First-principles data

formula & space group & system & theory & remark & result \\
\hline
Sn₁₉.₁Zn₁₀.₉Zr₄.₁In₃.₄O₆₂.₅ glass & - & - & r²SCAN+rVV10 & a learned potential made the glass & 300 K min. thermal conductivity (Cahill-Pohl) 0.96 W m-1 K-1; Cahill–Pohl κ_min in the high-temperature limit 1.1 W m-1 K-1; longitudinal wave velocity 5.24 km/s; shear wave speed 2.65 km/s \\
Cu₁₅Fe₃Sc₁₆AlTiO₃₈N & Cm, monoclinic & - & r²SCAN+U & - & bulk modulus K 158 GPa \\
PbSnS₂ & Pmc2₁, orthorhombic & - & r²SCAN with spin–orbit coupling & - & VB spin splitting 0.00 meV; linear spin-splitting coefficient for holes 0.06 eV Å; CB spin splitting 480 meV \\
LuV₆Sn₆ & P6/mmm, hexagonal & - & r²SCAN & - & pressure coefficient of the highest-frequency mode 3.5 cm-1/GPa; Gruneisen parameter of the highest phonon mode 1.40; lowest mode gamma of vibrations at 50 cm-1 or higher 0.6; B 129 GPa \\
SrBi2O6 & P63/mcm & - & r²SCAN shifted to the HSE06 gap & - & direct-transition absorption onset at α = 1 × 10⁴ cm⁻¹ 3.11 eV; theoretical optical absorption onset relative to E_g 0.51 eV; direct-transition absorption onset at α = 10 × 10⁴ cm⁻¹ 3.61 eV; α_direct at λ = 589 nm 0.00 per μm; limiting efficiency of a 0.5-micrometre-thick solar cell based on the direct absorption spectrum 3.0 % \\
Ba₃HfZr₂O₉ & P3̄m1, trigonal & - & optB88-vdW & doubtful & harmonic average of the effective mass of holes over crystal directions 1.270 m_0 \\
P6/mmm ThNi₂(101̄1) with an Im3̄m Mo(110) overlayer & - & - & r²SCAN+rVV10 & - & work of separation 3.86 J/m2; minimum interfacial distance 2.39 Å; work function of Mo minus that of ThNi₂ 1.32 eV \\
WO₃ & P2₁2₁2₁, orthorhombic & (010) surface & r²SCAN & - & surface energy 0.8 J/m2 \\
Mo₅P₄ & I4/m, tetragonal & - & r²SCAN & - & avg. Im ε_inter for λ from 800 to 2500 nm 23 \\
Cd(C₄H₃N₂Cl)₂(SCN)₂ & P1̄, triclinic & electrons as charge carriers & r²SCAN with spin–orbit coupling & - & Seebeck coefficient at 900 K and a carrier concentration of 1e+18 cm⁻³ -749 μV/K; Seebeck coefficient at 900 K and a carrier concentration of 1e+19 cm⁻³ -551 μV/K; Seebeck coefficient at 900 K and a carrier concentration of 1e+20 cm⁻³ -353 μV/K; Seebeck coefficient at 900 K and a carrier concentration of 1e+21 cm⁻³ -157 μV/K \\
Pa3̄ RuTe₂(100) with a Fd3̄m Ge(100) overlayer & - & - & r²SCAN+rVV10 & - & work of separation 1.43 J/m2; minimum interfacial distance 2.55 Å; interface dipole 0.03 eV \\
V₅PtC₂ & Immm, orthorhombic & - & GFN1-xTB (tight binding) & doubtful: it relaxed to a cell whose proportions differ from the given one's by over 8% & volume 11 A^3/atom \\